r²SCAN+rVV10 gives amorphous Zn65Zr28Ga7 oxide (remark: a learned potential made the glass) an average Born dynamical charge of gallium of 3.03 e, an average Born dynamical charge of oxygen of -2.29 e, an average Born dynamical charge of zinc of 2.16 e and an average Born dynamical charge of zirconium of 4.98 e.

PBEsol predicts that YPd3P (I4mm, No. 107) has a lowest zone-center optical phonon frequency (negative if imaginary) of 109.9 1/cm, a 300 K lattice-scattering resistivity in the basal plane of 31.78 micro-ohm cm, a phonon-limited resistivity along the c axis at room temperature of 29.77 micro-ohm cm, an electron-phonon coupling strength λ of 0.421 and an electron mean free path at room temperature of 5.202 nm.

HISS gives Ti6C5F (C2/m, No. 12) a D(E) averaged from about 0.4 eV below to about 0.4 eV above EF of 0.231 states/eV per atom.

r²SCAN gives CuAu8In2 (Immm, No. 71) a DOS at EF of 0.31 per eV per atom.

PBE+U predicts that K2FeGe3Se8 (P21) has a μ_spin(Fe) of 3.45 μ_B.

r²SCAN predicts that Ca2RuGa3 (P63/mmc) has an ε′(633 nm) of 7.0 and an imaginary part of the dielectric function at 633 nm of 21.

r²SCAN predicts that BaRu2Ga9 (P6/mmm, No. 191) has a ρλ product along the least favorable axis of 26.9 ×10⁻¹⁶ Ω m².

HSE06 gives Pt5Al7 (Amm2) a formation enthalpy of -0.87 eV/atom.

r²SCAN with HSE06 band edges predicts that a film of dizirconium silicide on SiGe(110) has an electron Schottky barrier of 0.60 eV and a hole Schottky barrier of 0.43 eV.

r²SCAN+rVV10 gives CsNdS2 (P63/mmc) (at 300 K) a lattice thermal conductivity of 3.5 W/m·K, a lattice contribution to thermal conductivity in the isotopically pure limit of 3.5 W/m·K, a lattice thermal conductivity at a grain size of 100 nm of 2.4 W/m·K, a lattice component of thermal diffusivity of 2.7 mm²/s, a CV of 1.28 MJ/(m³ K) and a heat-capacity-weighted mean anharmonic linewidth relative to frequency (%) of 1.7.

r²SCAN+U predicts that Cs2AgCeCl6 (Fm-3m, No. 225) has a ⟨V_Bader⟩(Cs) of 40.9 Å3, a ⟨V_Bader⟩(Ag) of 19.0 Å3, a ⟨V_Bader⟩(Ce) of 19.6 Å3 and a ⟨V_Bader⟩(Cl) of 34.1 Å3.

r²SCAN gives La4CuIn (C2/c) an ε′(633 nm) of -10 and an imaginary part of the dielectric function at 633 nm of 21.

vdW-DF3-opt2 predicts that Ga4BPAs4 (Imm2) (+1% biaxial strain in the (100) plane) (remark: doubtful: the gap is so narrow that the bands may be crossed or inverted) has a calculated minimum direct band gap of 0.141 eV.

r²SCAN predicts that Ba8Ca3 (C2/m, No. 12) has a volume of 59.4 Å³/atom.

r²SCAN + SOC gives holes in Ca2GeSe3 (Immm, No. 71) a thermoelectric power at 600 K and a carrier density of 1e+18 cm⁻³ of 700 μV/K, a thermoelectric power at 600 K and a carrier density of 1e+19 cm⁻³ of 502 μV/K, a thermoelectric power at 600 K and a carrier density of 1e+20 cm⁻³ of 303 μV/K and a thermoelectric power at 600 K and a carrier density of 1e+21 cm⁻³ of 97 μV/K.

r²SCAN predicts that BiAm3O3 (C2/m) has a G-modulus of 33.4 GPa, a tensile modulus of 87.8 GPa, a Poisson coefficient of 0.32, a ρ of 11.3 g/cm³, a bulk modulus (K) of 78.8 GPa and a universal anisotropy index A^U of 0.26.

HSE06 gives Br on O's site in amorphous Si4O5N2 (mean over sites) (remark: this method failed its lab check in oxides; a learned potential made the glass; HSE06 spreads holes too much in silica; the carrier often lies away from the defect) a (+1/0) thermodynamic transition level above the valence band edge of 2.83 eV and a (+1/0) thermodynamic transition level below the conduction band edge of 2.62 eV.

r²SCAN+D3(BJ) predicts that Li2NaInCl6 (R3, No. 146) (-2.4% biaxial strain in the (10-10) plane, other dimensions held) has an elastic strain energy of 5.742 meV per atom and a ⟨σ∥⟩ (tension positive) of -1.894 GPa.

r²SCAN predicts that Y3AuGa3Ge2 (P-62m, No. 189) has a Drude plasma energy ħΩ_p of 3.61 eV, a r.m.s. Fermi speed of 4.66 ×10⁵ m/s, a figure of merit ρ0λ of 19.0 ×10⁻¹⁶ Ω m², a minimum plasma frequency of 3.17 eV, a Drude plasma energy (maximum over directions) of 3.82 eV and a resistivity × MFP along the best axis of 17.6 ×10⁻¹⁶ Ω m².

r²SCAN gives MgMn2AlGe2 (P4mm, No. 99) a ρλ product along the least favorable axis of 36.7 ×10⁻¹⁶ Ω m².

r²SCAN predicts that Nb2MoSb (Ama2, No. 40) has a bulk elastic modulus of 200 GPa.

r²SCAN predicts that Ba3Lu2O7 (I4/mmm, No. 139) has a volume of 16.7 Å³/atom.

MS2 gives NaLiB2C2 (P-6m2, No. 187) (+3% uniaxial strain along [0001], other dimensions held) a directional harmonic mean hole mass ⟨1/mh*⟩⁻¹ of 0.626 m0.

r²SCAN+rVV10+SOC predicts that Rb2TlInBr4 (P2/m, No. 10) has a volume of 37.9 Å³/atom.

r²SCAN gives Ca2Cu3Ga6 (P-62m) a bulk elastic modulus of 74 GPa.

PBEsol gives FePtPdNi (Pmm2) (-1.2% biaxial strain in the (100) plane) a volume of 12.9 Å³/atom.

r²SCAN predicts that CuAu12Zn3 (P4/mmm, No. 123) has a L* (CIELAB colour) of 81, a CIELAB a* of 22, a CIELAB b* of 9 and a CIELAB chroma C* of 24.

PBEsol gives Mg3CrN4 (C2/m, No. 12) a volume of 11.5 Å³/atom.

HSE06 predicts that Fr2NaGaF6 (Fm-3m) has a volume of 17.7 Å³/atom.

r²SCAN+rVV10 with HSE06 band edges predicts that the Fe_As defect in InAsSe3 (Cmc21, No. 36) (in the growth that favours it most) has a defect formation energy E^f for a mid-gap Fermi level of 0.51 eV.

r²SCAN gives La2ZnSn (Fm-3m, No. 225) a 400–700 nm absorption cross section per volume of a sphere in water in the small-particle limit of 16 μm²/μm³ and a 700–1350 nm absorption cross section per volume of a sphere in water in the small-particle limit of 5.6 μm²/μm³.

r²SCAN gives HfZr2Zn (P4/mmm) a bulk elastic modulus of 103 GPa.